Calculated properties

ordered V<sub>3</sub>As<sub>0.75</sub>P<sub>0.25</sub> in Fm-3
functional: SevenNet-0 (machine-learned potential)
E<sub>f</sub>: -0.44 eV/atom

AuPd in R-3m
functional: RPA@r2SCAN
E<sub>f</sub>: -0.08 eV/atom

AgRbCsSb in P2<sub>1</sub>/m
functional: r2SCAN+rVV10
E<sub>f</sub>: -0.49 eV/atom

Zn<sub>2</sub>MgCaO<sub>2</sub>S<sub>2</sub> in P3m1, 1 + 1 superlattice
functional: HSE06
E<sub>f</sub>: -1.78 eV/atom

ordered CuAlSe<sub>0.5</sub>Te<sub>1.5</sub> in Cm
functional: N12
remark: doubtful: it includes the strain energy of another functional's geometry
E<sub>f</sub>: -0.27 eV/atom

FeMoO₃ in C2/m
functional: HSE06
E<sub>f</sub>: -1.70 eV/atom

orthoferrite ytterbium ferrite in Pnma
functional: r2SCAN, corrected for spin-orbit coupling
E<sub>f</sub>: -2.60 eV/atom

RhScTe in F-43m
functional: optB88-vdW
E<sub>f</sub>: -1.04 eV/atom